Computed values

* tetragonal MgNb2Si2 (P4/mbm): HISS+SOC volume of the unit cell 157.5 Å³, number of atoms in the cell 10
* L12 Ni3Mn (Pm-3m): MS2 volume of the conventional unit cell (4 atoms) 43.59 Å³
* triclinic C40H24CuN6O6 (P-1): r²SCAN+rVV10 conventional cell volume (77 atoms) 810.8 Å³
* tetragonal CeIrAl4Ga2 (P4/mmm): PET-OMat-S (machine-learned potential) cell volume V 150.0 Å³, number of atoms in the cell 8
* tetragonal HfZrCAs (P4/mmm): SevenNet-0 (machine-learned potential) volume of the unit cell 65.57 Å³, number of formula units Z 1
* tetragonal Mg6RhZn (I4/mmm): r2SCAN unit cell volume 301.0 Å³, number of formula units Z 2
* monoclinic Be2SnGeP2As2 (C2): PBEsol unit cell volume (16 atoms) 312.4 Å³
* rhombohedral ordered Hg0.6Zn0.4Se (R3m): PET-MAD-S 1.6 (machine-learned potential) cell volume (hexagonal axes) 804.9 Å³, number of atoms in the cell 30, volume per atom 26.83 Å³
* orthorhombic Ga3P2As (Imm2): r2SCAN unit-cell volume (12 atoms) 255.5 Å³
* Sn2Si3 (Cm): SevenNet-0 (machine-learned potential) cell volume 517.4 Å³, number of formula units Z 4
* monoclinic MnGeCl4 (C2/m): r²SCAN+rVV10 unit cell volume 287.3 Å³, number of formula units Z 2, volume per atom 23.94 Å³
* rhombohedral CSi7 (R3m): GFN1-xTB (tight binding) volume of the unit cell (hexagonal axes, Z = 3) 462.7 Å³
* triclinic Be2As2O7 (P-1): r2SCAN volume of the unit cell (Z = 1) 95.70 Å³, volume per atom 8.700 Å³
* Zr3Pt (P63/mmc): PBE volume of the conventional unit cell 165.1 Å³, number of atoms in the cell 8
* RbSr2BiO5 (Immm): r²SCAN+rVV10 cell volume V (18 atoms) 306.4 Å³
* tetragonal Sr2TiSnO6 (P4/mmm): AM05 conventional cell volume (Z = 1) 127.2 Å³, volume per atom 12.72 Å³